Q: What does LDA give for Ga₄SnAs₂Se [I4̄2m]?
A: The cell volume is 382.9 Å³ and the number of atoms in the cell is 16.

Q: What does r2SCAN+D4 give for LuZnCCl [P3̄m1]?
A: The conventional cell volume is 133.7 Å³ and the number of atoms in the cell is 8.

Q: What does GGA-PBE give for KTlBr2 [P-3m1]?
A: The conventional cell volume (4 atoms) is 152.7 Å³ and the volume per atom is 38.18 Å³.

Q: What does optB86b-vdW give for yttrium tetraboride (YB₄) [P4/mbm]?
A: The cell volume (Z = 4) is 202.0 Å³.

Q: What does HSE06 give for CsBiCl6 [R-3m]?
A: The unit cell volume (hexagonal axes, Z = 3) is 875.0 Å³.

Q: What does vdW-DF3-opt1 give for CsSr2BiO5 [Immm]?
A: The unit cell volume (Z = 2) is 314.7 Å³.

Task: estimate the GGA-PBEsol result for Zr₆Nb [R3̄].
Answer: volume of the unit cell (hexagonal axes, 21 atoms) 448.5 Å³

Q: What does GGA-PBEsol give for Zr₂Co₂Ni [Immm]?
A: The volume of the unit cell (Z = 2) is 145.9 Å³.

Q: What does r²SCAN give for Y₅ZrN₄ [C2/m]?
A: The cell volume V is 349.0 Å³, the number of atoms in the cell is 20 and the volume per atom is 17.45 Å³.

Q: What does r2SCAN+rVV10 give for CsNa₂LiCl₄ [Cmcm]?
A: The cell volume is 807.4 Å³ and the number of formula units Z is 4.

Q: What does r²SCAN give for Ga₂AlN₃ [P4̄m2]?
A: The volume of the conventional unit cell is 398.5 Å³ and the number of formula units Z is 6.

Q: What does GGA-PBEsol give for FePtNi [P3m1]?
A: The volume of the unit cell (Z = 1) is 37.71 Å³.

Q: What does GGA-PBEsol give for NaMgBO₃ [P1̄]?
A: The unit cell volume is 127.2 Å³, the number of formula units Z is 2 and the volume per atom is 10.60 Å³.

Task: estimate the PET-MAD-S 1.6 (machine-learned potential) result for LaRu₂Ge [Cmcm].
Answer: unit cell volume 317.1 Å³ and number of atoms in the cell 16

Q: What does GGA-PBEsol give for Li₁₅Mg₆Cu₁₅Sb₄ [R3̄m]?
A: The unit-cell volume (hexagonal axes) is 1874 Å³ and the number of formula units Z is 3.

Task: estimate the GGA-PBEsol result for Sr2LaLuF10 [C2].
Answer: unit cell volume 391.5 Å³ and number of formula units Z 2

Q: What does r2SCAN+U give for TiTaO₃ [P2₁]?
A: The volume of the conventional unit cell is 1169 Å³ and the number of atoms in the cell is 100.

Task: estimate the GGA-PBE result for Al₄AsN₃ [P4̄3m].
Answer: conventional cell volume (8 atoms) 106.5 Å³

Q: What does r²SCAN give for CsNa₂TaSe₄ [I4̄2m]?
A: The unit cell volume (Z = 2) is 533.8 Å³ and the volume per atom is 33.36 Å³.

Task: estimate the mBEEF result for YLaAl₄ [F4̄3m].
Answer: unit cell volume (Z = 4) 506.8 Å³

Task: estimate the r²SCAN result for Rh4IrCd2SiB2 [P4/mbm].
Answer: cell volume V (Z = 2) 259.2 Å³

Q: What does HSE06 give for Hg₂Zn₃S₃Te₂ [R3m]?
A: The cell volume (hexagonal axes) is 772.6 Å³, the number of formula units Z is 3 and the volume per atom is 25.75 Å³.

Task: estimate the GGA-PBEsol result for Ni₂WSn [Fm3̄m].
Answer: unit cell volume (16 atoms) 221.7 Å³

Q: What does GGA-PBEsol give for YCo₂In [P6₃/mmc]?
A: The unit cell volume (8 atoms) is 135.7 Å³.

Q: What does r²SCAN give for LiTcO4 [Cmcm]?
A: The unit cell volume (24 atoms) is 313.4 Å³.

Task: estimate the AM05 result for RhAl7 [P4/mmm].
Answer: unit cell volume (8 atoms) 121.4 Å³ and volume per atom 15.18 Å³

Task: estimate the PET-OMat-S (machine-learned potential) result for Mn₂Al₂SiGe [Imma].
Answer: volume of the conventional unit cell 344.7 Å³ and number of atoms in the cell 24

Task: estimate the GGA-PBEsol result for Zn₂YSi₂ [P4/mmm].
Answer: cell volume 84.73 Å³ and number of atoms in the cell 5

Q: What does r²SCAN give for YMgPb [P4/nmm]?
A: The conventional cell volume (Z = 2) is 159.0 Å³.

Task: estimate the SevenNet-l3i5 (machine-learned potential) result for CdHgSTe [P3m1].
Answer: cell volume 125.9 Å³ and number of formula units Z 1

Task: estimate the r²SCAN result for MgCd₃Ti₄Bi₄ [Amm2].
Answer: unit-cell volume 549.1 Å³ and number of formula units Z 2

Q: What does HSE06 give for Ag₂CdTiSe₂Te₂ [Fmm2]?
A: The volume of the conventional unit cell is 949.1 Å³ and the number of formula units Z is 4.